## ErPdAl [Pnma]
r²SCAN results
phonon energy at which the cumulative resistivity at 77 K reaches 50% of its total: 10 meV

## YRu4Sn6 [I-42m]
PBEsol + SOC results
phonon energy at which the cumulative resistivity at 77 K reaches 50% of its total: 10 meV

## L12 YPd3 [Pm-3m]
r²SCAN results
phonon energy at which the cumulative resistivity at 77 K reaches 50% of its total: 13 meV

## MgAg4Al [Amm2]
r²SCAN results
phonon energy at which the cumulative resistivity at 77 K reaches 50% of its total: 9.3 meV

## CoAl6Ge2 [P-62m]
r²SCAN results
phonon energy at which the cumulative resistivity at 77 K reaches 50% of its total: 13 meV

## BaNi2Ga [R-3m]
r²SCAN results
phonon energy at which the cumulative resistivity at 77 K reaches 50% of its total: 11 meV

## Y3AlN [Pm-3m]
r²SCAN results
phonon energy at which the cumulative resistivity at 77 K reaches 50% of its total: 17 meV

## Y3Ru [Pnma]
r²SCAN results
phonon energy at which the cumulative resistivity at 77 K reaches 50% of its total: 9.7 meV

## TaW [Imma]
r²SCAN results
phonon energy at which the cumulative resistivity at 77 K reaches 50% of its total: 18 meV

## TiGeSb [P4/nmm]
PBEsol + SOC results
phonon energy at which the cumulative resistivity at 77 K reaches 50% of its total: 15 meV

## LaRh [Cmcm]
r²SCAN results
phonon energy at which the cumulative resistivity at 77 K reaches 50% of its total: 9.0 meV

## Zr3ZnO [Cmcm]
r²SCAN results
phonon energy at which the cumulative resistivity at 77 K reaches 50% of its total: 15 meV

## La2GaP [Cmcm]
r²SCAN results
phonon energy at which the cumulative resistivity at 77 K reaches 50% of its total: 10 meV

## eta-Ti3NiAl2O
r²SCAN results
phonon energy at which the cumulative resistivity at 77 K reaches 50% of its total: 23 meV

## DyNiIn2 [Cmcm]
r²SCAN results
phonon energy at which the cumulative resistivity at 77 K reaches 50% of its total: 10 meV

## LaPtGa6 [P4/mmm]
r²SCAN results
phonon energy at which the cumulative resistivity at 77 K reaches 50% of its total: 9.5 meV